Within r2SCAN, the Sr-Ag-In compound Sr5Ag2In (I4/mcm) is found to have a ΔE_hull of 0.0 meV/atom, a cohesive energy of 2.47 eV atom⁻¹, a DOS(EF) of 0.63 per eV per atom, a band value of the electronic specific heat coefficient of 11.92 mJ/(mol K²) and a mass density of 4.35 g/cm^3.
Within r2SCAN, CaOsO4 (calcium osmium oxide) (Cmcm) is found to have a ΔE_hull of 0.0 meV/atom, a cohesive energy of 5.50 eV atom⁻¹, a DOS(EF) of 0.37 per eV per atom, a band value of the electronic specific heat coefficient of 5.22 mJ/(mol K²), a mass density of 6.28 g/cm^3 and a formation energy per atom including spin-orbit coupling of -1.909 eV atom⁻¹.
Within r²SCAN+rVV10, Sr2EuSe3 (strontium europium selenide) (P-3m1) is found to have a ΔE_hull of 8 meV/atom, a cohesive energy of 4.77 eV atom⁻¹, a DOS(EF) of 0.12 per eV per atom, a band value of the electronic specific heat coefficient of 1.62 mJ/(mol K²) and a mass density of 5.25 g/cm^3.
Within r2SCAN, Mn2Ni9Ir (P4/mmm) is found to have a ΔE_hull of 17 meV/atom, a cohesive energy of 4.75 eV atom⁻¹, a DOS(EF) of 0.64 per eV per atom, a band value of the electronic specific heat coefficient of 18.1 mJ/(mol K²), a mass density of 10.09 g/cm^3 and a formation energy per atom including spin-orbit coupling of -0.131 eV atom⁻¹.
Within r2SCAN, the Ba-Pd-Ga compound BaPd6Ga4 (P-6m2) is found to have a ΔE_hull of 20 meV/atom, a cohesive energy of 4.15 eV atom⁻¹, a DOS(EF) of 0.41 per eV per atom, a band value of the electronic specific heat coefficient of 10.8 mJ/(mol K²) and a mass density of 9.27 g/cm^3.
Within r2SCAN, the Mg-In compound Mg3In7 (C2/m) is found to have a ΔE_hull of 18 meV/atom, a cohesive energy of 2.27 eV atom⁻¹, a DOS(EF) of 0.37 per eV per atom, a band value of the electronic specific heat coefficient of 8.7 mJ/(mol K²) and a mass density of 6.07 g/cm^3.
the Fe-Ni compound FeNi3 (Pmmm) was studied in r2SCAN, where its ΔE_hull equals 57 meV/atom, its cohesive energy equals 4.73 eV atom⁻¹, its DOS(EF) equals 0.74 per eV per atom, its band value of the electronic specific heat coefficient equals 7.00 mJ/(mol K²) and its mass density equals 8.88 g/cm^3.
When TlAgTe2 (phase not stated) is measured, the formation enthalpy is -71.5 kJ/mol (298 K, EMF). TlAgTe2 (P4/nmm) was studied in r²SCAN+rVV10, where its ΔE_hull equals 0.0 meV/atom, its cohesive energy equals 2.82 eV atom⁻¹, its DOS(EF) equals 0.41 per eV per atom, its band value of the electronic specific heat coefficient equals 3.84 mJ/(mol K²), its mass density equals 8.02 g/cm^3 and its formation energy per atom including spin-orbit coupling equals -0.157 eV atom⁻¹.
filled skutterudite PrFe4Sb12 was studied in r2SCAN, where its ΔE_hull equals 60 meV/atom, its DOS(EF) equals 0.21 per eV per atom, its band value of the electronic specific heat coefficient equals 8.5 mJ/(mol K²), its mass density equals 7.84 g/cm^3, its non-4f contribution to the total magnetic moment equals 0.00 μB per formula unit and its formation energy per atom including spin-orbit coupling equals -0.107 eV atom⁻¹.
Within r2SCAN, the Pd-Pt-Cu compound Pd5PtCu4 (P4/mmm) is found to have a ΔE_hull of 21 meV/atom, a cohesive energy of 4.27 eV atom⁻¹, a DOS(EF) of 0.79 per eV per atom, a band value of the electronic specific heat coefficient of 18.7 mJ/(mol K²), a mass density of 11.96 g/cm^3 and a formation energy per atom including spin-orbit coupling of -0.096 eV atom⁻¹.
Within r2SCAN, the Y-Pd-Zn compound Y6PdZn (I4/mmm) is found to have a ΔE_hull of 74 meV/atom, a cohesive energy of 4.06 eV atom⁻¹, a DOS(EF) of 0.98 per eV per atom, a band value of the electronic specific heat coefficient of 18.48 mJ/(mol K²) and a mass density of 5.22 g/cm^3.
Cs2CuSe2 (C2/m) was studied in r²SCAN+rVV10, where its ΔE_hull equals 33 meV/atom, its cohesive energy equals 3.16 eV atom⁻¹, its DOS(EF) equals 0.36 per eV per atom, its band value of the electronic specific heat coefficient equals 4.20 mJ/(mol K²) and its mass density equals 4.86 g/cm^3.